Formula, Symmetry, Method, Result
(H3O)Br·3H2O, P21, r2SCAN+rVV10, energy above the convex hull 0.0 meV atom⁻¹; cohesive energy (E_coh) 3.42 eV/atom; volumetric mass density 1.96 g/cc
LiMoO6Y2, "P21/c, No. 14", r2SCAN+U, energy above the convex hull 35 meV atom⁻¹; volumetric mass density 5.42 g/cc
AlF6LiTl2, "Fm-3m, No. 225", r2SCAN, energy above the convex hull 21 meV atom⁻¹; cohesive energy (E_coh) 4.43 eV/atom; volumetric mass density 6.85 g/cc; DFT+SOC formation energy -2.928 eV/atom
C18H38Cl4CrO4Zn2, "P-1, No. 2", r2SCAN+rVV10, energy above the convex hull 153 meV atom⁻¹; cohesive energy (E_coh) 4.10 eV/atom; volumetric mass density 1.73 g/cc
F8Hg2KRh, "P2/m, No. 10", r2SCAN, energy above the convex hull 42 meV atom⁻¹; cohesive energy (E_coh) 3.09 eV/atom; volumetric mass density 6.72 g/cc; DFT+SOC formation energy -1.894 eV/atom
CuMnCr2O6, P1, r2SCAN+U, energy above the convex hull 19 meV atom⁻¹; volumetric mass density 5.46 g/cc
Cl6CsPuTl, "Cc, No. 9", r2SCAN+U, energy above the convex hull 9 meV atom⁻¹; volumetric mass density 4.51 g/cc
Bi2CaO5, "C2/c, No. 15", r2SCAN, energy above the convex hull 93 meV atom⁻¹; cohesive energy (E_coh) 4.19 eV/atom; volumetric mass density 6.51 g/cc; DFT+SOC formation energy -1.469 eV/atom
CuO4Se, "C2221, No. 20", r2SCAN+U, energy above the convex hull 56 meV atom⁻¹; volumetric mass density 4.08 g/cc
Ac2Cs3NpS6, "C2/m, No. 12", r2SCAN+rVV10, energy above the convex hull 7 meV atom⁻¹; cohesive energy (E_coh) 4.88 eV/atom; volumetric mass density 5.34 g/cc; DFT+SOC formation energy -2.078 eV/atom
N2SrTh, "R-3m, No. 166", r2SCAN, energy above the convex hull 0.0 meV atom⁻¹; cohesive energy (E_coh) 5.86 eV/atom; volumetric mass density 7.89 g/cc; DFT+SOC formation energy -1.537 eV/atom
double perovskite Ca2FeO6Sb, -, r2SCAN+U, energy above the convex hull 0.0 meV atom⁻¹; volumetric mass density 5.03 g/cc; DFT+SOC formation energy -2.468 eV/atom